DFT results

r2SCAN+U gives elpasolite-type K2LiFeF6 [Fm-3m] a total spin moment of 0.00 μB per formula unit.
r2SCAN gives Sr2MnO4 [I4/mmm] (remark: not the ground state) a total spin moment of 3.00 μB per formula unit.
HSE06 predicts that Sc2V4O9 [P-3c1] has a total spin moment of 0.00 μB per formula unit.
r2SCAN+rVV10 predicts that Cs2RbBiCl6 [R-3] has a total spin moment of 0.00 μB per formula unit.
PBE gives Li4Co3Ge [R32] (remark: another spin order may be lower) a total spin moment of 2.97 μB per formula unit.
r2SCAN+rVV10 gives CaSi2O5 [P21/c] a total spin moment of 0.00 μB per formula unit.
r2SCAN predicts that Co2SiP [P21/c] has a total spin moment of 0.00 μB per formula unit.
PBEsol+SOC predicts that BiVF6 [R-3] (remark: another spin order may be lower) has a total spin moment of 1.99 μB per formula unit.
r2SCAN predicts that Ce2PON [P3m1] has a total spin moment of 0.00 μB per formula unit.
r2SCAN+rVV10 predicts that BaMnS3 [P63/mmc] has a total spin moment of 0.00 μB per formula unit.
r2SCAN+rVV10 predicts that Na2ZnSi5 [I-42d] has a total spin moment of 0.00 μB per formula unit.
r2SCAN gives Dy4Ir7Sn6 [I4mm] (remark: 4f moments left out) a total spin moment of 0.00 μB per formula unit.
r2SCAN+rVV10 gives IrCd7Zn8Sn16Sb32 [P-4] a total spin moment of 0.00 μB per formula unit.
r2SCAN gives CuGaSnS4 [Imma] a total spin moment of 0.00 μB per formula unit.
revPBE gives MnPtNi6 [Pmm2] (remark: another spin order may be lower) a total spin moment of 7.48 μB per formula unit.
r2SCAN gives Th2Ru [I4/mcm] a total spin moment of 0.00 μB per formula unit.